Simulation summary

| Compound | Theory | Remark | Result |
|---|---|---|---|
| amorphous Hf78Zr22 oxide | r2SCAN with HSE06's shift | a learned potential made the glass | calculated Tauc bandgap E<sub>g</sub> 5.229 eV; n(633 nm) 2.129 |
| Ge<sub>0.18</sub>Sb<sub>0.24</sub>S<sub>0.58</sub> glass | r2SCAN with HSE06's shift | a learned potential made the glass; this method failed a lab check: Tauc gap, between like materials | calculated Tauc bandgap E<sub>g</sub> 1.614 eV |
| Nb<sub>0.79</sub>Ti<sub>0.21</sub>O<sub>2.4</sub> glass | r2SCAN with HSE06's shift | a learned potential made the glass | calculated Tauc bandgap E<sub>g</sub> 4.14 eV; n(633 nm) 2.192 |
| hafnium lanthanum oxynitride glass (La/(Hf+La) = 0.33, N/(N+O) = 0.36) | r2SCAN with HSE06's shift | a learned potential made the glass | calculated Tauc bandgap E<sub>g</sub> 3.411 eV; n(633 nm) 2.336 |
| aluminum silicon oxynitride glass (Si/(Al+Si) = 0.36, N/(N+O) = 0.47) | r2SCAN with HSE06's shift | a learned potential made the glass | calculated Tauc bandgap E<sub>g</sub> 4.959 eV; n(633 nm) 1.844 |
| Ta<sub>0.88</sub>Ba<sub>0.12</sub>O<sub>2.32</sub> glass | r2SCAN with HSE06's shift | a learned potential made the glass | calculated Tauc bandgap E<sub>g</sub> 4.629 eV; n(633 nm) 2.059 |
| amorphous Zr81Al13La6 oxide | r2SCAN with HSE06's shift | a learned potential made the glass | calculated Tauc bandgap E<sub>g</sub> 5.206 eV; n(633 nm) 2.146 |
| La<sub>0.37</sub>Sc<sub>0.24</sub>Ti<sub>0.23</sub>Zr<sub>0.16</sub>O<sub>1.695</sub> glass | r2SCAN with HSE06's shift | a learned potential made the glass | calculated Tauc bandgap E<sub>g</sub> 4.67 eV; n(633 nm) 2.133 |
| Hf<sub>0.59</sub>Zr<sub>0.24</sub>Al<sub>0.17</sub>O<sub>1.915</sub> glass | r2SCAN with HSE06's shift | a learned potential made the glass | calculated Tauc bandgap E<sub>g</sub> 5.358 eV; n(633 nm) 2.072 |
| Hf<sub>0.93</sub>Al<sub>0.07</sub>O<sub>1.96</sub> glass | r2SCAN with HSE06's shift | a learned potential made the glass | calculated Tauc bandgap E<sub>g</sub> 5.444 eV; n(633 nm) 2.082 |
| Ge<sub>0.23</sub>Te<sub>0.6</sub>Se<sub>0.17</sub> glass | r2SCAN with HSE06's shift | a learned potential made the glass; this method failed a lab check: Tauc gap, between like materials | calculated Tauc bandgap E<sub>g</sub> 0.769 eV |
| Ge<sub>0.18</sub>As<sub>0.11</sub>Te<sub>0.53</sub>Se<sub>0.18</sub> glass | r2SCAN with HSE06's shift | a learned potential made the glass; this method failed a lab check: Tauc gap, between like materials | calculated Tauc bandgap E<sub>g</sub> 0.894 eV |